{"formula": "SnGeSe₂", "sg": "R3̄m, no. 166", "xc": "DFT-LDA", "unit cell volume (hexagonal axes) [Å³]": 279.4, "number of formula units Z": 3, "volume per atom [Å³]": 23.28}